DFT results

tetragonal BeHgS2 (space group P-4m2, tetragonal) by SCAN (remark: doubtful: it includes the strain energy of another functional's geometry) -> energy of mixing from HgS and BeS in the F-43m structure 85.07 meV/atom